Calculated properties

DFT (PBE) predicts that Ca1 Cd1 O2 [No. 123] has an atomic volume of 13.8 Å^3/atom. DFT (PBE) predicts that Ca5 Ge2 Tl1 [No. 140] has an atomic volume of 29.6 Å^3/atom.